Formula & Case & Method & Remark & Result \\
\hline
non-crystalline LaSiO (atomic ratio La:Si:O = 18.2:18.2:63.6) & point defect Si$_\text{O}$ & HSE & this method failed its lab check; a learned potential made the glass & standard deviation over sites of the transition level above valence band (+2/+1) 0.69 eV; standard deviation over sites of the transition level above valence band (+1/0) 0.26 eV; standard deviation over sites of the transition level above valence band (0/-1) 0.24 eV; standard deviation over sites of the transition level above valence band (-1/-2) 0.22 eV; standard deviation over sites of the transition level above valence band (+2/0) 0.40 eV; standard deviation over sites of the transition level above valence band (0/-2) 0.15 eV \\
non-crystalline HfSiO (atomic ratio Hf:Si:O = 16.7:16.7:66.7) & point defect Mo$_\text{Si}$ & HSE & this method failed its lab check; a learned potential made the glass & standard deviation over sites of the transition level above valence band (+2/+1) 0.30 eV; standard deviation over sites of the transition level above valence band (+1/0) 0.08 eV; standard deviation over sites of the transition level above valence band (0/-1) 0.34 eV \\
non-crystalline AlHfO (atomic ratio Al:Hf:O = 25:12.5:62.5) & point defect H$_\text{i}$ & HSE & this method failed its lab check; a learned potential made the glass; the carrier often lies away from the defect & standard deviation over sites of the transition level above valence band (+1/0) 0.40 eV; standard deviation over sites of the transition level above valence band (0/-1) 0.64 eV \\
amorphous Ga2O3 & Cl on O's site & HSE & this method failed its lab check; a learned potential made the glass; only 3 of 6 sites gave a value & standard deviation over sites of the transition level above valence band (0/-1) 0.45 eV \\
non-crystalline YO (atomic ratio Y:O = 40:60) & point defect Ga$_\text{Y}$ & HSE & this method failed its lab check; a learned potential made the glass & standard deviation over sites of the transition level above valence band (0/-1) 0.33 eV; standard deviation over sites of the transition level above valence band (-1/-2) 0.39 eV; standard deviation over sites of the transition level above valence band (0/-2) 0.28 eV \\